First-principles data

## antifluorite Mg2Ge (space group Fm-3m)
r²SCAN results
unit-cell volume (Z = 4): 257.8 Å³
volume per atom: 21.48 Å³